{"compound": "Nd2Fe2O3Se2", "space_group": "I4/mmm", "method": "DFT-r2SCAN", "highest phonon frequency ω_max [cm⁻¹]": 560, "phonon band centre [cm⁻¹]": 224, "Debye temperature θD from the average phonon frequency [K]": 429, "max. phononic bandgap width [cm⁻¹]": 9, "zero-point vibrational energy (ZPVE) [meV/atom]": 41.6, "heat capacity per unit mass at constant volume and 298 K [J/(g K)]": 0.328}
{"compound": "BaDyFe4O7", "space_group": "#1", "method": "r2SCAN+U", "highest phonon frequency ω_max [cm⁻¹]": 649, "maximum longitudinal phonon frequency at the Gamma point [cm⁻¹]": 637, "phonon band centre [cm⁻¹]": 289, "Debye temperature θD from the average phonon frequency [K]": 554, "max. phononic bandgap width [cm⁻¹]": 8, "zero-point vibrational energy (ZPVE) [meV/atom]": 53.7}